DFT results

At the PET-MAD-S 1.6 (machine-learned potential) level, LuFrS2(11-20) surface (R-3m) (9.9 Å thick film) shows a surface energy σ of 0.53 J/m². According to hybrid DFT (HSE06), Ni3Ta2(1 0 0) surface (P4/nmm) (9.4 Å thick film) (remark: doubtful: it includes the strain energy of another functional's geometry) has a surface energy σ of 3.14 J/m².